Simulation summary

According to SevenNet-0 (machine-learned potential), Mg6TiO8 in Fm-3m (+1.5% uniaxial strain along [001]) has a lowest ω$_{opt}$(Γ) (< 0 if imaginary) of 151.3 1/cm. According to LDA, N$_6$Sc$_5$Y in No. 164 has a volume per atom of 11.4 A^3/atom. According to r²SCAN, YFePd6 in P4/mmm has an Y local moment of -0.03 μ_B and a Fe local moment of 3.61 μ_B. According to GGA-PBEsol, a (11$\bar{2}$0)-oriented surface of Fe$_3$Sb$_2$Ti$_2$ in No. 160 (8.3 Å slab) has a surface energy of 2.01 J/m2. According to r²SCAN, brenkite (CCa$_2$F$_2$O$_3$) (remark: without LO-TO splitting) has a highest Γ-point phonon frequency of 1534 1/cm. According to LDA, CoReRhSi in No. 216 has a net magnetization of 0.30 Bohr magnetons per atom. At the r²SCAN level, GeIrLa$_2$ in No. 11 shows a total DOS at the Fermi energy calculated with SOC of 0.78 per eV per atom. At the PBEsol+DMFT at 600 K level, V2SiO4 in Fd-3m (double counting: following, bands: pbesol, kelvin: 600) shows a magnetic-ion contribution to the states at the poorer edge of the DMFT gap (0 if there is no gap or a wide band sets it) of 92 %. At the r²SCAN+rVV10 level, AlInAs$_2$(100) [zincblende (110)]/PbS(100), fit 4 shows a work of separation of 0.444 J/m2, a shortest interatomic distance across the interface of 2.30 Å and an interface dipole potential step ΔV of 1.07 eV. According to r²SCAN+rVV10 shifted to the HSE06 gap, As$_5$InSn$_4$ in No. 160 has a computed onset energy in excess of the band gap E$_g$ of 0.43 eV, an E$_{onset}$ (direct absorption, α = 10/μm) of 1.64 eV, an optical absorption coefficient for vertical transitions at a wavelength of 589 nm of 25 per μm and a theoretical maximum power conversion efficiency of a 0.5 μm thick solar cell from direct absorption of 16.3 %. According to r²SCAN+U, CsGaCrF6 in Imma has an energy above the convex hull of 12 meV per atom and a mass density of 4.30 g/cm^3. At the r²SCAN level, a complex of a vacancy on the oxygen sublattice and a substitutional tin impurity at the zinc site in B4 zinc oxide (remark: Sn_Zn–v_O(+4) may not be converged) shows an E$_b$ ($\mathrm{Sn_{Zn}}^{2+}$ + $\mathrm{V_{O}}^{2+}$ -> ($\mathrm{Sn_{Zn}}$–$\mathrm{V_{O}}$)$^{4+}$, positive if bound) of -2.06 eV. According to r²SCAN, CoZn in No. 51 has an optical absorption per unit volume of a small spherical particle in water between 400 and 700 nm of 16 μm²/μm³ and an optical absorption per unit volume of a small spherical particle in water between 700 and 1350 nm of 3.9 μm²/μm³. In experiments on BeS (F-43m), the band gap is 5.5 eV. According to HSE06, wurtzite BeS in P63mc has a computed VBM–CBM gap of 4.65 eV. At the r²SCAN+D3(BJ) level, Ca$_2$O$_6$Os in No. 147 shows a lowest ω$_{opt}$(Γ) (< 0 if imaginary) of 109.3 1/cm, an average electronic part of the relative permittivity of 7.221 and a polarization-averaged long-wavelength refractive index of 2.687. At the r²SCAN level, AsRhSc in No. 62 shows an electric field gradient (EFG) V$_{zz}$ at arsenic nuclei of -3.20 ×10²¹ V/m², an EFG asymmetry parameter η at the As site of 0.77, an absolute value of eQV_zz/h at the arsenic nucleus of 24.1 MHz and a highest nuclear quadrupole resonance frequency of arsenic of 13.2 MHz.